DFT results

| Compound | Space group | Functional | Remark | Result |
|---|---|---|---|---|
| B2AsBi | R3m | DFT-r2SCAN | - | volume of the unit cell (hexagonal axes) 410.0 Å³; number of atoms in the cell 24 |
| Ag₃AuBi₄Sr₄ | P4̄3m, #215 | DFT-r2SCAN | - | volume of the unit cell (Z = 1) 366.1 Å³ |
| Cs₂I₆Mo | P3̄m1, #164 | PET-OMat-S (machine-learned potential) | - | volume of the unit cell (Z = 1) 415.7 Å³ |
| Ag2MnGeSe4 | I-42m | PET-OMat-S (machine-learned potential) | not the ground state | volume of the unit cell (Z = 2) 358.1 Å³ |
| As8SeS5Te6 | Pm | r2SCAN+D3(BJ) | - | volume of the unit cell (20 atoms) 506.4 Å³ |
| BaAgSn | P4/nmm | DFT-HSE06 | - | volume of the unit cell 191.9 Å³; number of formula units Z 2; volume per atom 31.99 Å³ |
| BiCsGaH | P3m1, #156 | DFT-PBEsol | - | volume of the unit cell (Z = 1) 116.0 Å³; volume per atom 29.00 Å³ |
| BaO₆Ru₂Sn | P4/mmm, #123 | DFT-r2SCAN | - | volume of the unit cell 126.3 Å³; number of formula units Z 1 |
| Ag₃F₆I₂Sb | C2/m, #12 | DFT-r2SCAN | - | volume of the unit cell 504.5 Å³; number of formula units Z 2; volume per atom 21.02 Å³ |
| B₂NSb | C2/m, #12 | rev-vdW-DF2 | - | volume of the unit cell 206.5 Å³; number of formula units Z 4 |
| Bi₂La | C2/m, #12 | DFT-r2SCAN | - | volume of the unit cell 392.4 Å³; number of atoms in the cell 12 |
| C₄Ta₃Ti | Pm3̄m, #221 | DFT-PBEsol | - | volume of the unit cell (Z = 1) 85.61 Å³; volume per atom 10.70 Å³ |
| NbSbSe₄ | P3, #143 | r2SCAN+rVV10 | - | volume of the unit cell 1817 Å³; number of atoms in the cell 72; volume per atom 25.23 Å³ |
| CaO₄Te | Pbcn, #60 | r2SCANh | - | volume of the unit cell (Z = 4) 329.8 Å³ |
| GaLiSe₂ | I4̄2d, #122 | r2SCAN+D3(BJ)-ATM | - | volume of the unit cell 367.1 Å³; number of atoms in the cell 16; volume per atom 22.94 Å³ |
| BaInPdZn | R3m, #160 | DFT-PBEsol | - | volume of the unit cell (hexagonal axes, 12 atoms) 311.0 Å³; volume per atom 25.92 Å³ |